First-principles data

| Formula | Symmetry | Method | Result |
|---|---|---|---|
| TaCoAl5 | P4/mmm | r²SCAN | interband ε2 (0.5 eV) 73; interband ε2 (0.75 eV) 23; interband ε2 (1 eV) 18; interband ε2 (1.25 eV) 17; interband ε2 (1.5 eV) 17; interband ε2 (2 eV) 18 |
| RuAlSi | P-1 | r²SCAN | interband ε2 (3 eV) 19; interband ε2 (5 eV) 18 |
| Pt2AsO6 | P4_2/mnm | r²SCAN | interband ε2 (3 eV) 4.1; interband ε2 (5 eV) 5.9 |
| AgSb2TeSe3 | R-3m | r²SCAN+rVV10 | interband ε2 (3 eV) 22; interband ε2 (5 eV) 6.0 |
| NaYB12 | Fm-3m | r²SCAN | interband ε2 (0.5 eV) 0.00; interband ε2 (0.75 eV) 0.01; interband ε2 (1 eV) 0.02; interband ε2 (1.25 eV) 0.03; interband ε2 (1.5 eV) 0.06; interband ε2 (2 eV) 0.42 |
| SrNiZn | P-6m2 | r²SCAN | interband ε2 (0.5 eV) 55; interband ε2 (0.75 eV) 14; interband ε2 (1 eV) 20; interband ε2 (1.25 eV) 22; interband ε2 (1.5 eV) 19; interband ε2 (2 eV) 15 |
| Ta3AlB8 | P6/mmm | r²SCAN | interband ε2 (0.5 eV) 74; interband ε2 (0.75 eV) 48; interband ε2 (1 eV) 35; interband ε2 (1.25 eV) 26; interband ε2 (1.5 eV) 30; interband ε2 (2 eV) 22 |
| niccolite (NiAs) | - | r²SCAN | interband ε2 (0.5 eV) 47; interband ε2 (0.75 eV) 42; interband ε2 (1 eV) 33; interband ε2 (1.25 eV) 28; interband ε2 (1.5 eV) 23; interband ε2 (2 eV) 15 |